Computed values

the a-SiO$_{2}$/PtV interface was studied in r²SCAN (remark: a learned potential made the glass), where its effective work function equals 4.489 eV, its work function of the parted electrode equals 4.463 eV and its unrelaxed work of separation equals 1.196 J/m².